When Cu5In (P-6m2) is calculated with DFT (PBEsol), the resistivity times mean free path, ρλ (along c) is 9.799 10⁻¹⁶ Ω m².